La$_{4}$Ge$_{2}$SeS in No. 10 by r2SCAN+rVV10 → convex hull distance ΔE$_{hull}$ 28 meV per atom, crystal binding energy relative to isolated atoms 5.55 eV/atom, DOS at the Fermi level 0.17 per eV per atom, Sommerfeld constant without mass enhancement 3.28 mJ/(mol K²), mass density 5.81 g/cm³
Co$_{7}$Al intermetallic in No. 225 by r²SCAN → convex hull distance ΔE$_{hull}$ 69 meV per atom, crystal binding energy relative to isolated atoms 4.65 eV/atom, DOS at the Fermi level 0.72 per eV per atom, Sommerfeld constant without mass enhancement 13.60 mJ/(mol K²), mass density 8.21 g/cm³
MnNi2Ga3 in P4/mmm by r²SCAN → convex hull distance ΔE$_{hull}$ 75 meV per atom, crystal binding energy relative to isolated atoms 3.82 eV/atom, DOS at the Fermi level 0.39 per eV per atom, Sommerfeld constant without mass enhancement 5.52 mJ/(mol K²), mass density 8.36 g/cm³
Ba2EuPtO6 in Fm-3m by r²SCAN → convex hull distance ΔE$_{hull}$ 0.0 meV per atom, crystal binding energy relative to isolated atoms 5.21 eV/atom, DOS at the Fermi level 0.65 per eV per atom, Sommerfeld constant without mass enhancement 15.2 mJ/(mol K²), mass density 7.95 g/cm³, spin-orbit-corrected formation energy per atom -2.340 eV/atom
Sr$_{3}$Au$_{3}$Zn$_{2}$ intermetallic in No. 63 by r²SCAN → convex hull distance ΔE$_{hull}$ 15 meV per atom, crystal binding energy relative to isolated atoms 2.98 eV/atom, DOS at the Fermi level 0.54 per eV per atom, Sommerfeld constant without mass enhancement 10.24 mJ/(mol K²), mass density 8.07 g/cm³, spin-orbit-corrected formation energy per atom -0.661 eV/atom
HfNb3B4 in Pmm2 by r²SCAN → convex hull distance ΔE$_{hull}$ 5 meV per atom, crystal binding energy relative to isolated atoms 7.14 eV/atom, DOS at the Fermi level 0.23 per eV per atom, Sommerfeld constant without mass enhancement 4.40 mJ/(mol K²), mass density 8.84 g/cm³, spin-orbit-corrected formation energy per atom -0.843 eV/atom
Sr$_{2}$RuPtIn$_{4}$ intermetallic in No. 38 by r²SCAN → convex hull distance ΔE$_{hull}$ 98 meV per atom, crystal binding energy relative to isolated atoms 3.68 eV/atom, DOS at the Fermi level 0.56 per eV per atom, Sommerfeld constant without mass enhancement 10.56 mJ/(mol K²), mass density 7.86 g/cm³, spin-orbit-corrected formation energy per atom -0.529 eV/atom
lanthanum manganite (LaMnO3) in No. 15 by r2SCAN+U → convex hull distance ΔE$_{hull}$ 0.0 meV per atom, DOS at the Fermi level 0.05 per eV per atom, Sommerfeld constant without mass enhancement 0.60 mJ/(mol K²), mass density 6.64 g/cm³ [experiment: LaMnO3 (Pnma): density 6.84 g/cm³]